{"formula": "Ba2NiH4", "sg": "C2/c", "xc": "r²SCAN shifted to the HSE06 gap", "theoretical onset above band gap [eV]": 0.15, "onset of direct absorption at 10 per μm [eV]": 1.82, "direct absorption at 589 nm [per μm]": 18, "efficiency of an ideal solar cell 0.5 μm thick by direct absorption [%]": 28.8}
{"formula": "delafossite YCuO2", "sg": "R-3m", "xc": "r2SCAN", "Frohlich binding (hole) [meV]": 216, "Frohlich binding (electron) [meV]": 90}